Simulation summary

[r2SCAN+SOC] Sn5SiGe6 in P31m, No. 157: cell volume V = 327.6 Å³, number of formula units Z = 1, volume per atom = 27.30 Å³
[RPBE] chalcopyrite ZnSiAs2 in I-42d, No. 122: conventional cell volume = 365.3 Å³, number of formula units Z = 4
[MS2] bcc Bi: conventional cell volume (2 atoms) = 59.34 Å³
[PBEsol] α-MgSO4: conventional cell volume = 282.4 Å³, number of atoms in the cell = 24